| Compound | Symmetry | Functional | Result |
|---|---|---|---|
| In5Al3As4Sb4 | R3m | PET-OMat-S (machine-learned potential) | cell volume V (hexagonal axes, 48 atoms) 1469 Å³ |
| InAlN2 | P3m1 | PET-MAD-S 1.6 (machine-learned potential) | cell volume V 51.50 Å³; number of formula units Z 1 |
| sodium bismuthate | Cmcm | r²SCAN | cell volume (20 atoms) 264.2 Å³ |
| rocksalt niobium carbide | - | SCAN | cell volume V (Z = 4) 89.21 Å³ |
| cadmium telluride | R-3m | DFT-LDA | conventional cell volume (hexagonal axes) 360.4 Å³; number of formula units Z 6 |
| TlCuZn14S16 | I-42m | r2SCANh | unit cell volume (64 atoms) 1273 Å³; volume per atom 19.89 Å³ |
| Eu2AlTaO6 | R-3 | r²SCAN | volume of the unit cell (hexagonal axes) 351.9 Å³; number of formula units Z 3 |
| La2Ni3PtSi4 | P-4m2 | GGA-PBEsol | cell volume (10 atoms) 161.4 Å³ |